DFT results

In experiments on SrF2 (Fm-3m), the Young's modulus is 89 GPa, the Poisson's ratio is 0.29 (cubic, 293 K, polycrystal average from single-crystal data), the C11 is 125 GPa (single crystal, 298 K, adiabatic) and the C12 is 45 GPa (cubic, single crystal, 298 K). Calculations on strontiofluorite (strontium difluoride) with LAK yield a polycrystalline elastic modulus E of 99.9 GPa, a polycrystalline Poisson's ratio ν of 0.289, a single-crystal elastic constant C11 of 132 GPa, a single-crystal elastic constant C12 of 52.2 GPa and a single-crystal elastic constant C13 of 52.2 GPa.